Calculated properties

* orthorhombic NbMoO<sub>5</sub> (space group Amm2): PET-OMat-S (machine-learned potential) conventional cell volume (14 atoms) 197.3 Å³